Compound & Space group & Theory & Thermal-conductivity-weighted median phonon mean free path at 300 K from r2SCAN BTE calculations [nm] & Four-phonon scattering rate of heat-carrying phonons normalized to their total rate at 300 K (Boltzmann equation, r2SCAN functional) [%] \\
\hline
LiGd$_2$RuO$_6$ & P2$_1$/c & DFT-r2SCAN & 42.0 & 6.6 \\
Y$_8$Pt$_8$O$_{27}$ & Cm & DFT-r2SCAN & 214.9 & 3.6 \\